{"compound": "In3SeS", "space_group": "No. 10", "method": "PBEsol", "conventional cell volume [Å³]": 249.0, "number of formula units Z": 2, "volume per atom [Å³]": 24.90}
{"compound": "LLF", "space_group": "No. 88", "method": "PBE", "cell volume V (Z = 4) [Å³]": 286.8, "volume per atom [Å³]": 11.95}
{"compound": "Cs2GeCl2At2", "space_group": "No. 139", "method": "PBEsol", "cell volume [Å³]": 539.0, "number of formula units Z": 2, "volume per atom [Å³]": 38.50}
{"compound": "RhMn", "space_group": "No. 166", "method": "r²SCAN+rVV10", "remark": "not the ground state; doubtful", "cell volume V (hexagonal axes, 12 atoms) [Å³]": 145.0}
{"compound": "LiErIn2Cl6", "space_group": "No. 14", "method": "r²SCAN+rVV10", "unit cell volume (20 atoms) [Å³]": 514.6}
{"compound": "ZrInSn2", "space_group": "No. 123", "method": "r²SCAN-L", "cell volume V (4 atoms) [Å³]": 94.98}
{"compound": "indium phosphide", "method": "PBEsol", "unit cell volume (8 atoms) [Å³]": 202.6}
{"compound": "Na3Cr3Ti2O10", "space_group": "Cm", "method": "r²SCAN+U", "volume of the unit cell [Å³]": 418.3, "number of formula units Z": 2}
{"compound": "FeNi4Al3", "space_group": "Cmmm", "method": "r2SCAN", "remark": "not the ground state; doubtful", "cell volume V [Å³]": 186.8, "number of formula units Z": 2, "volume per atom [Å³]": 11.68}
{"compound": "Zr4BN3", "space_group": "No. 221", "method": "PET-MAD-S 1.6 (machine-learned potential)", "cell volume V [Å³]": 101.8, "number of atoms in the cell": 8, "volume per atom [Å³]": 12.72}
{"compound": "germanium", "method": "PBEsol", "unit cell volume [Å³]": 182.5, "number of atoms in the cell": 8}
{"compound": "Sr2PtH6", "space_group": "No. 64", "method": "r2SCAN", "unit-cell volume [Å³]": 434.9, "number of atoms in the cell": 36}
{"compound": "CdAl4P4S", "space_group": "No. 8", "method": "r2SCAN", "unit cell volume [Å³]": 425.0, "number of atoms in the cell": 20}
{"compound": "Ta5NbN6", "space_group": "No. 174", "method": "r²SCAN+SOC", "unit cell volume (12 atoms) [Å³]": 136.5}
{"compound": "LuGa3O6", "space_group": "No. 142", "method": "r2SCAN", "unit cell volume [Å³]": 1773, "number of formula units Z": 16}
{"compound": "potassium hexafluorotantalate", "space_group": "No. 225", "method": "r2SCAN", "volume of the unit cell (Z = 4) [Å³]": 753.6, "volume per atom [Å³]": 23.55}
{"compound": "ordered Ga0.5Al0.5Sb", "space_group": "No. 156", "method": "PBEsol", "unit cell volume [Å³]": 115.8, "number of atoms in the cell": 4, "volume per atom [Å³]": 28.95}
{"compound": "Na2Hf3Cl8", "space_group": "No. 166", "method": "SevenNet-0 (machine-learned potential)", "cell volume (hexagonal axes, 39 atoms) [Å³]": 905.2}
{"compound": "Ca2Sn3Zn", "space_group": "No. 1", "method": "PET-OMat-S (machine-learned potential)", "volume of the unit cell (Z = 1) [Å³]": 160.7}
{"compound": "Cd2AuGaTe4", "space_group": "No. 82", "method": "r²SCAN+rVV10", "conventional cell volume [Å³]": 512.6, "number of formula units Z": 2}
{"compound": "Sc3ZrO", "space_group": "No. 123", "method": "r2SCAN", "unit cell volume (5 atoms) [Å³]": 94.45}
{"compound": "Mg3ZnO4", "space_group": "Pm-3m", "method": "r²SCAN+rVV10", "volume of the conventional unit cell [Å³]": 74.75, "number of formula units Z": 1, "volume per atom [Å³]": 9.344}
{"compound": "LiCaFeAs2", "space_group": "No. 14", "method": "r2SCAN", "unit-cell volume (20 atoms) [Å³]": 410.6}
{"compound": "BaSnSb2", "space_group": "No. 11", "method": "r²SCAN+rVV10", "unit cell volume [Å³]": 274.3, "number of formula units Z": 2, "volume per atom [Å³]": 34.29}
{"compound": "GdMoO5", "space_group": "No. 14", "method": "r2SCAN", "conventional cell volume (28 atoms) [Å³]": 416.1}
{"compound": "potassium hexafluorovanadate(V)", "space_group": "No. 148", "method": "r²SCAN+rVV10", "unit cell volume (hexagonal axes) [Å³]": 319.0, "number of atoms in the cell": 24}
{"compound": "ZnVN2", "space_group": "No. 33", "method": "r²SCANh", "unit cell volume [Å³]": 183.8, "number of formula units Z": 4}
{"compound": "Mn4FeRu3Ni4Ga4", "space_group": "No. 215", "method": "PBEsol", "unit cell volume (16 atoms) [Å³]": 195.4, "volume per atom [Å³]": 12.21}
{"compound": "Ge2SbAuTe5", "space_group": "No. 156", "method": "SevenNet-0 (machine-learned potential)", "volume of the conventional unit cell (Z = 1) [Å³]": 258.1, "volume per atom [Å³]": 28.68}
{"compound": "Na3LaCl6", "space_group": "No. 146", "method": "r2SCAN", "unit cell volume (hexagonal axes) [Å³]": 823.0, "number of atoms in the cell": 30}
{"compound": "Sb3AsS6", "space_group": "Pmc21", "method": "r²SCAN+rVV10", "volume of the conventional unit cell [Å³]": 480.4, "number of atoms in the cell": 20}
{"compound": "SrNi4In2", "space_group": "No. 140", "method": "r2SCAN", "unit cell volume [Å³]": 486.4, "number of formula units Z": 4}